* La<sub>3</sub>Pd<sub>8</sub>Ag in R3m, #160: r²SCAN shear modulus 33.3 GPa, Young's modulus of elasticity 90.7 GPa, Poisson coefficient 0.36, volumetric mass density 9.87 g/cm3, hydrostatic bulk modulus 109 GPa, universal elastic anisotropy (A<sub>U</sub>) 0.53
* Ag<sub>3</sub>ReBr<sub>2</sub>Cl<sub>6</sub> in C2/m, #12: r²SCAN magnon band width 92 meV
* V<sub>3</sub>Cu(010) slab in Cmmm, #65, 9.7 Å thick layer: LDA (remark: doubtful: it includes the strain energy of another functional's geometry) surface energy 2.66 J m⁻²
* Zr<sub>6</sub>CoNi in I4/mmm, #139: r2SCAN + SOC orbital moment μ<sub>L</sub> of Co for spins parallel to the c axis 0.053 μB, orbital moment μ<sub>L</sub> of Ni for spins parallel to the c axis 0.011 μB, orbital moment per Co atom (M ∥ a) 0.055 μB, orbital moment per Ni atom (M ∥ a) 0.033 μB
* BaSr<sub>2</sub>Sc<sub>2</sub>O<sub>5</sub>I<sub>2</sub> in I4/mmm, #139: a learned potential, harmonic, on a structure that the potential relaxed and DFT didn't lowest Γ-point optical phonon frequency from a machine-learned potential (negative if imaginary) 49 cm⁻¹, MLIP highest zone-center phonon frequency without the non-analytical correction 718 cm⁻¹, lowest phonon frequency at cell-doubling wavevectors from a machine-learning potential (negative if imaginary) 16 cm⁻¹, most negative phonon frequency (MLIP, 0 if no imaginary modes) 0 cm⁻¹, highest phonon frequency from a machine-learned interatomic potential 773 cm⁻¹, mean phonon frequency ⟨ω⟩ (MLIP) 251 cm⁻¹
* Tl<sub>5</sub>PS<sub>4</sub>Cl<sub>2</sub> in Amm2, #38: r²SCAN r2SCAN-calculated gap in the absence of spin-orbit effects 1.63 eV
* BaScSb in P4/nmm: r2SCAN+rVV10 wavelength at the reflectance minimum 580 nm, reflectance R(λ<sub>dip</sub>) 25 %
* NdCo12B6 in R-3m: r²SCAN elastic modulus c<sub>11</sub> 370 GPa, elastic modulus c<sub>12</sub> 149 GPa, elastic modulus c<sub>13</sub> 123 GPa, elastic modulus c<sub>33</sub> 395 GPa, elastic modulus c<sub>44</sub> 130 GPa, elastic modulus c<sub>14</sub> -19.9 GPa